Computed values

| crystal | symmetry | functional | result |
|---|---|---|---|
| Ag6 Ba12 Ca1 | No. 204 | r²SCAN | average Bader volume per Ba atom 43.4 Å3; average Bader volume per Ca atom 87.2 Å3; average Bader volume per Ag atom 45.1 Å3 |
| Au5 Cu1 Zn6 | No. 71 | r²SCAN | average Bader volume per Cu atom 13.3 Å3; average Bader volume per Au atom 19.9 Å3; average Bader volume per Zn atom 11.5 Å3 |
| Ag6 F8 Pd1 | No. 162 | r²SCAN | average Bader volume per Ag atom 17.9 Å3; average Bader volume per Pd atom 14.1 Å3; average Bader volume per F atom 12.1 Å3 |
| Cs3 F10 O1 Re2 | No. 139 | r²SCAN | average Bader volume per Cs atom 35.3 Å3; average Bader volume per Re atom 10.9 Å3; average Bader volume per O atom 15.1 Å3; average Bader volume per F atom 16.5 Å3 |
| Cl6 Cs1 Li1 Pt1 | No. 149 | r2SCAN+rVV10 | average Bader volume per Cs atom 38.5 Å3; average Bader volume per Li atom 3.5 Å3; average Bader volume per Pt atom 14.2 Å3; average Bader volume per Cl atom 30.1 Å3 |
| Sr2BiMnS5 | Cmc21 | r²SCAN | average Bader volume per Sr atom 18.8 Å3; average Bader volume per Bi atom 22.5 Å3; average Bader volume per Mn atom 12.1 Å3; average Bader volume per S atom 29.8 Å3 |
| Cu8 Pd2 Zn1 | No. 2 | r²SCAN | average Bader volume per Pd atom 15.7 Å3; average Bader volume per Cu atom 11.6 Å3; average Bader volume per Zn atom 11.4 Å3 |
| Ni3 Te2 | No. 72 | r²SCAN | average Bader volume per Ni atom 12.3 Å3; average Bader volume per Te atom 22.7 Å3 |
| C18H12Fe2O7S | No. 2 | r2SCAN+rVV10 | average Bader volume per Fe atom 9.1 Å3; average Bader volume per H atom 6.4 Å3; average Bader volume per C atom 9.7 Å3; average Bader volume per O atom 18.2 Å3; average Bader volume per S atom 21.9 Å3 |
| NASICON-type CdZr4(PO4)6 | - | r²SCAN | average Bader volume per Cd atom 16.9 Å3; average Bader volume per Zr atom 10.1 Å3; average Bader volume per P atom 2.8 Å3; average Bader volume per O atom 16.9 Å3 |
| Au1 Co2 Ti1 | No. 123 | r²SCAN | average Bader volume per Ti atom 9.2 Å3; average Bader volume per Co atom 12.3 Å3; average Bader volume per Au atom 18.9 Å3 |
| Bi3CmS6 | No. 11 | r2SCAN+rVV10 | average Bader volume per Bi atom 22.7 Å3; average Bader volume of Cm 19.2 Å3; average Bader volume per S atom 27.7 Å3 |